CrNbO4 (space group Pbcn), (111) surface by r2SCAN+U => γ_surf 1.31 J m-2
BaGdKO6W(111) surface (space group F-43m) by r²SCAN (remark: may be polar) => γ_surf 1.38 J m-2
CaCu2Sn2Te4(110) surface (space group I-4m2) by r2SCAN+rVV10 => γ_surf 0.41 J m-2
CdMg2Se3(100) surface (space group Cmc21) by r²SCAN => γ_surf 0.43 J m-2
Sr2PtHfO6 (space group P21/c), (010) surface, ending in 2 O over Sr2PtHfO2 by r²SCAN => γ_surf 1.69 J m-2
NbPdSi(001) surface (space group Pnma), Pd termination above Si by r²SCAN => γ_surf 2.34 J m-2
Ba3ZrS5 (space group I4/mcm), (110) surface, ending in half a plane of Ba2S2 over BaS2 by r2SCAN+rVV10 => γ_surf 0.73 J m-2
F7MnRbZr(130) surface (space group Cmcm) by r2SCAN+U+rVV10 => γ_surf 0.51 J m-2
Bi2MnO6Sc(110) surface (space group P21/c) by r²SCAN (remark: perhaps lowered by a distortion) => γ_surf 0.70 J m-2
Mg8Pd(101) surface (space group I4/mmm), half a layer of Mg2Pd termination above 3 Mg by r²SCAN => γ_surf 0.88 J m-2
Ca3OZn(100) surface (space group Pm-3m) by r²SCAN => γ_surf 0.63 J m-2
BCu2InSe4(110) surface (space group I-4) by r²SCAN => γ_surf 0.35 J m-2
Al2Ge2Y(0001) surface (space group P-3m1), Al termination above Ge by r²SCAN => γ_surf 0.81 J m-2
RbVP2S7 (space group C2), (10-1) surface, ending in P over S by r2SCAN+rVV10 => γ_surf 0.49 J m-2
Sc5Hf2Ta3Os10 (space group I4/mmm), (103) surface by PBEsol => γ_surf 3.09 J m-2
AuOY(100) surface (space group P4/nmm), 9.5 Å thick film by r²SCAN => γ_surf 1.06 J m-2
FeNi(110) surface (space group I41/amd), 9.9 Å thick film by HSE12s (remark: doubtful: it includes the strain energy of another functional's geometry) => γ_surf 1.32 J m-2
N8WZr7(100) surface (space group Fm-3m) by r²SCAN => γ_surf 1.52 J m-2
BaZnSe2 (space group P42/m), (101) surface, 12.8 Å film by HSE06 => γ_surf 0.30 J m-2
Ir3Sc2Zn(11-20) surface (space group P-3m1), 13.3 Å thick film by PET-OMat-S (machine-learned potential) => γ_surf 1.76 J m-2
MgTe(01-15) surface (space group R-3m) by r²SCAN => γ_surf 0.38 J m-2
CuSn2Zr(100) surface (space group P4/nmm), CuSn2Zr termination above CuSn2Zr by r²SCAN => γ_surf 1.30 J m-2
AlCa4Ga2(0001) surface (space group R-3m), 16.7 Å thick film by PBEsol => γ_surf 0.47 J m-2
C3Ta2Zr(001) surface (space group I4/mmm), 6.8 Å thick film by PET-OMAD-S (machine-learned potential) => γ_surf 1.93 J m-2
Rh3CuAl2 (space group P-3m1), (10-13) surface by r²SCAN => γ_surf 2.35 J m-2
Ge4Ti3Zr2(11-3) surface (space group P21/c) by r²SCAN => γ_surf 1.94 J m-2
MoTa8(100) surface (space group I4/mmm) by r²SCAN => γ_surf 2.70 J m-2
GaPo2Sb(01-15) surface (space group R-3m) by r2SCAN+D4 => γ_surf 0.36 J m-2
Ni6In2N (space group Fm-3m), (111) surface, 8.7 Å film by SevenNet-0 (machine-learned potential) => γ_surf 0.83 J m-2
Ag2GeSTe2(100) surface (space group Cmc21), Te termination above Ag by r2SCAN+rVV10 => γ_surf 0.22 J m-2
CdNi4Tm(100) surface (space group F-43m), half a layer of Tm termination above 2 Ni by r²SCAN => γ_surf 1.98 J m-2
Ba2Zn3As2O2 (space group I4/mmm), (101) surface, ending in half a plane of ZnO over As by r²SCAN => γ_surf 0.78 J m-2